Computed values

Task: estimate the PET-OMat-S (machine-learned potential) result for LiInCl2 (P4/mmm).
Answer: cell volume V 91.72 Å³ and number of atoms in the cell 4

Q: What does MACE-MPA-0 (machine-learned potential) give for monoclinic Ga5N2Sb3 (C2, No. 5)?
A: The conventional cell volume (Z = 2) is 420.1 Å³.

Q: What does HSEsol give for hexagonal YIrAl (P-62m, No. 189)?
A: The unit cell volume (9 atoms) is 167.5 Å³.

Task: estimate the hybrid DFT (HSE06) result for tetragonal VNi2Ga3 (P4/mmm, No. 123).
Answer: conventional cell volume 75.39 Å³, number of atoms in the cell 6 and volume per atom 12.57 Å³

Task: estimate the PBE+U result for tetragonal BaFe2B2O6 (I4/mcm, No. 140).
Answer: volume of the unit cell (Z = 4) 647.7 Å³

Q: What does DFT (r2SCAN) give for cubic NbFeSn (F-43m, No. 216)?
A: The unit cell volume (Z = 4) is 219.7 Å³ and the volume per atom is 18.31 Å³.

Q: What does DFT (PBEsol) give for rhombohedral KGdO2 (R-3m, No. 166)?
A: The conventional cell volume (hexagonal axes) is 195.9 Å³, the number of formula units Z is 3 and the volume per atom is 16.32 Å³.

Q: What does mBEEF give for orthorhombic iron pernitride (Pnnm, No. 58)?
A: The volume of the conventional unit cell is 45.50 Å³ and the number of formula units Z is 2.

Task: estimate the PET-MAD-S 1.6 (machine-learned potential) result for TlAlAs2 (P4/mmm).
Answer: unit cell volume 89.89 Å³ and number of formula units Z 1

Task: estimate the r²SCAN+rVV10 result for trigonal NaYCd2Te2Se2 (P-3m1, No. 164).
Answer: conventional cell volume (Z = 1) 241.7 Å³

Q: What does RPBE give for orthorhombic Ba3Ti2SnO9 (Cmm2, No. 35)?
A: The unit cell volume (Z = 2) is 430.8 Å³.

Q: What does DFT (r2SCAN) give for Ta2WO8 (Pma2)?
A: The cell volume is 576.4 Å³ and the number of formula units Z is 4.

Q: What does optB88-vdW give for hexagonal trimagnesium dinitride (P63/mmc, No. 194)?
A: The cell volume (10 atoms) is 130.1 Å³.

Task: estimate the EAM (force field) result for hexagonal CoCu3 (P-6m2, No. 187).
Answer: cell volume V (4 atoms) 47.01 Å³

Q: What does r²SCAN+rVV10 give for triclinic RbNpH2Br8 (P-1, No. 2)?
A: The unit cell volume (Z = 1) is 394.0 Å³.

Task: estimate the r²SCAN+rVV10 result for triclinic C12H44Cl12In2N6O4 (P-1, No. 2).
Answer: unit cell volume 861.6 Å³ and number of formula units Z 1

Task: estimate the MACE-MPA-0 (machine-learned potential) result for Cs2SnClI5 (I4mm).
Answer: unit cell volume (Z = 2) 839.4 Å³

Task: estimate the DFT (PBEsol) result for tetragonal dimanganese antimonide (P4/nmm, No. 129) (remark: not the ground state).
Answer: unit cell volume 92.96 Å³ and number of atoms in the cell 6

Task: estimate the SevenNet-l3i5 (machine-learned potential) result for wurtzite BeO (P63mc).
Answer: unit cell volume (4 atoms) 27.94 Å³ and volume per atom 6.985 Å³

Task: estimate the hybrid DFT (HSE06) result for orthorhombic BaCdAl4O8 (Imm2, No. 44).
Answer: unit cell volume (28 atoms) 361.8 Å³

Task: estimate the GFN1-xTB (tight binding) result for ZrTi3Se12 (Cm) (remark: doubtful).
Answer: cell volume V 607.1 Å³ and number of formula units Z 2

Task: estimate the DFT (r2SCAN) result for tetragonal NbW4 (I4/mmm, No. 139).
Answer: volume of the unit cell (10 atoms) 163.2 Å³ and volume per atom 16.32 Å³

Task: estimate the hybrid DFT (HSE06) result for hexagonal BaCaS2 (P63/mmc, No. 194).
Answer: volume of the conventional unit cell 219.6 Å³ and number of formula units Z 2

Task: estimate the AM05 result for cubic magnesium dioxide.
Answer: cell volume (Z = 4) 115.9 Å³ and volume per atom 9.658 Å³

Q: What does DFT (PBE) give for cubic titanium(II) bromide (Fm-3m, No. 225)?
A: The cell volume (12 atoms) is 296.7 Å³.

Q: What does hybrid DFT (HSE06) give for monoclinic K2GaCoO4 (Pm, No. 6)?
A: The conventional cell volume (8 atoms) is 142.8 Å³.

Task: estimate the PET-OMat-S (machine-learned potential) result for WPd3In2 (P4/mmm).
Answer: conventional cell volume 102.1 Å³ and number of formula units Z 1

Task: estimate the hybrid DFT (HSE06) result for orthorhombic CaMg15O16 (Cmmm, No. 65).
Answer: unit cell volume (64 atoms) 613.1 Å³

Task: estimate the PET-OMAD-S (machine-learned potential) result for cubic Cu3Al (Pm-3n, No. 223).
Answer: unit cell volume 97.07 Å³ and number of formula units Z 2

Q: What does DFT (r2SCAN) give for orthorhombic YAg5Zn2 (Immm, No. 71)?
A: The unit-cell volume (16 atoms) is 299.4 Å³ and the volume per atom is 18.71 Å³.

Q: What does revTPSS give for orthorhombic TaNiB (Cmcm, No. 63)?
A: The unit-cell volume (12 atoms) is 130.2 Å³.

Q: What does DFT (r2SCAN) give for trigonal Pt2HfO6 (P-31m, No. 162)?
A: The unit cell volume (Z = 1) is 102.3 Å³.